Calculated properties

[GGA-PBEsol] Ag₃LaZr₂ in P4/mmm: electronic density of states near the Fermi level (within about 0.2 eV) = 1.154 states/eV per atom
[r2SCAN+U and HSE06] Ca₂CrVO₇ in Cm: elastic constant C44 = 39.0 GPa, elastic constant C55 = 45.1 GPa, elastic constant C66 = 30.1 GPa, elastic constant C15 = -7.7 GPa, elastic constant C25 = 22.1 GPa, elastic constant C35 = 5.1 GPa
[r2SCAN+U] SrV₂F₆ in P3̄1m: modulus of rigidity = 20.8 GPa, elastic modulus = 56.9 GPa, Poisson's coefficient ν = 0.37, theoretical density = 3.78 g/cm3, bulk modulus = 71.3 GPa, universal anisotropy index A^U = 1.5
[r2SCAN+rVV10] P63mc ZnS(10-10) [4H polytype] on Fm-3m PbSe(111): work of separation W_sep = 0.336 J m-2, shortest distance across the interface = 2.42 Å, dipole potential step across the interface = 0.869 eV
[HSE06 hybrid DFT] ordered HgSi₀.₂₅Ge₀.₇₅ in R3m, in the unit cell of Sn₄SiGe₃: calculated E_gap = 0.00 eV
[r2SCAN meta-GGA] IrZnIn in Pmmm: lightness (L*) = 71, a* value = 7, CIE 1976 b* coordinate = 17, CIELAB chroma = 18
[MACE-MPA-0 (machine-learned potential)] Si₆GeC₅ in P31m, strained +3% in shear between [11̄00] and [0001]: lowest optical-branch frequency at the BZ center (negative for an imaginary mode) = 163.1 cm-1
[HSE06 hybrid DFT] Rb₂YPuTe₄ in P2/m: calculated smallest direct gap = 1.96 eV
[r2SCAN meta-GGA] ScMgPtAu in F-43m: bulk modulus = 122 GPa
[r2SCAN meta-GGA] Ba₂Pt₃Sn₄Ge in P4̄m2: ρλ along the worst axis = 52.9 ×10⁻¹⁶ Ω m²
[r2SCAN+D3(BJ)] ZnPSeS₂ in C2/m: lowest optical-branch frequency at the BZ center (negative for an imaginary mode) = 52.28 cm-1
[r2SCAN meta-GGA] Cs₄RhO₅ in I4: ΔE_f = -1.21 eV atom⁻¹